Computed values

r2SCAN meta-GGA predicts that BaGa2O4 (Cc) has an elastic shear modulus of 18.2 GPa, a modulus of elasticity of 47.8 GPa, a Poisson ratio of 0.32, a ρ of 4.97 g/cc, a B of 29.9 GPa and an elastic anisotropy index Aᵁ of 8.4.